Calculated properties

| Crystal | Symmetry | Case | Theory | Remark | Result |
|---|---|---|---|---|---|
| monoclinic Tl3Pm2HoSe6 | #12 | - | r2SCAN+rVV10 | - | effective mass of electrons 0.78 m₀ |
| cubic Ti3Sb | #223 | - | r²SCAN | - | shear modulus μ 64.2 GPa; Young's modulus 164 GPa; Poisson's ratio σ 0.27; crystal density 6.17 g cm⁻³; inverse volume compressibility 120 GPa; universal elastic anisotropy index 0.34 |
| orthorhombic BaYNO (010) surface | #29 | 8.4 Å slab | r²SCAN | - | E_vac − E_CBM 0.74 eV |
| Ti3O3N2 | Cmc21 | - | r²SCAN | - | B_0 199 GPa |
| tetragonal Ag4Ni5 | #139 | - | EAM (force field) | - | B_0 104 GPa |
| Li2PbMnF6 | R3 | - | r2SCAN+U | - | atomic volume 11.8 Å³ per atom |
| tetragonal CaRhFeP2 | #119 | - | PBEsol | - | C33 169.0 GPa; C44 92.56 GPa; Poisson's ratio (Voigt–Reuss–Hill average) 0.219; v_L (polycrystal) 6.554 km s⁻¹; transverse elastic wave velocity in the polycrystal 3.931 km s⁻¹; Debye temperature Θ_D from the average sound velocity 529.9 K |
| rhombohedral Mg2Co3Zn | #166 | - | r²SCAN | - | magnetic moment on the magnesium atom -0.09 Bohr magnetons; magnetic moment on the cobalt atom 1.65 Bohr magnetons; magnetic moment on the zinc atom -0.05 Bohr magnetons |
| Cd in Ti at 900 K | - | - | r²SCAN | - | Gibbs free energy of grain boundary segregation -0.296 eV; segregation energy at the most favourable site -0.273 eV; volume change per solute atom 2.415 Å^3 |
| tetragonal TiIr4In3 | #139 | - | r²SCAN | - | atomic volume 16.3 Å³ per atom |
| trigonal Sn2Pb2SSe3 | #156 | P = 3 GPa | HSE06 | - | computed bandgap 0.93 eV |
| hexagonal ScCoSb | #189 | - | r²SCAN | - | shortest Co–Sb bond length 2.61 angstrom; shortest Sc–Sb bond length 2.85 angstrom |
| Ca2SnI6 | P-31m | at 300 K | r2SCAN+rVV10 | - | third-order anharmonic force in classically sampled thermal configurations as a percent of the harmonic force 26; four-phonon share of heat-carrying phonon scattering in per cent 19; wave-like tunneling share of κ_L in percent 8 |
| Rh2Te | I4/mmm | - | r²SCAN | - | shear modulus μ 54.3 GPa; Young's modulus 147 GPa |
| hexagonal Hf2Mn3Al | #194 | - | r2SCAN+SOC | - | magnetocrystalline anisotropy K 2.51 MJ/m³; E_MAE 0.51 meV per magnetic atom |
| rhombohedral CdGa4As4S | #160 | at 600 kelvin | r²SCAN | - | lattice thermal conductivity (κ_l) along [100] 8.3 W/mK; b-axis lattice thermal conductivity 8.3 W/mK; c-axis lattice thermal conductivity 4.1 W/mK |
| cubic Cs2TlCrI6 | #225 | - | r2SCAN+U+rVV10 | - | effective mass of electrons 4.80 m₀ |
| CsSmSiS4 | P212121 | Co on Sm's site | r2SCAN+rVV10 with HSE06 band edges | 4f levels left out | ε(0/+2) − E_v 0.73 eV; E_c − ε(0/+2) 3.08 eV; ε(-1/0) − E_v 1.57 eV; E_c − ε(-1/0) 2.25 eV; ε(-2/-1) − E_v 3.17 eV; E_c − ε(-2/-1) 0.65 eV |
| NaAgBiBr5 | C2/c | - | r2SCAN+rVV10 | - | shortest Ag–Br bond length 2.66 angstrom; shortest Na–Br bond length 2.81 angstrom; shortest Bi–Br bond length 2.85 angstrom |
| monoclinic PtUSe4 | #10 | - | r2SCAN+rVV10 | - | maximum local spin magnetic moment μ_spin within a sphere 1.70 Bohr magnetons |
| orthorhombic NdCuGe2 | #63 | - | r²SCAN | metallic, and in good metals electrons carry most of the heat | Pugh ratio (K/G) 2.02; longitudinal sound velocity 4.53 km s⁻¹; speed of sound (transverse waves) 2.47 km s⁻¹; average elastic wave velocity v_m 2.76 km s⁻¹; characteristic Debye temperature Θ 306 K; κ_ph,min 0.73 W/mK |
| monoclinic GeSiB2As4O13 | #4 | - | HSE06 | - | ε_inf 2.51; frequency of the lowest Γ-point optical mode 15 cm^-1; highest zone-centre phonon wavenumber with the longitudinal-optical (LO) correction 1445 cm^-1 |
| KZn2(HPO4)(PO4) | P-1 | - | r²SCAN | - | modulus of the hydrogen nuclear quadrupole coupling e²Qq/h 0.185 MHz; highest pure quadrupole resonance frequency of hydrogen 0.144 MHz |
| orthorhombic Ta10Ni2Rh3 | #58 | - | r²SCAN | - | magnetic moment 0.00 Bohr magnetons per atom |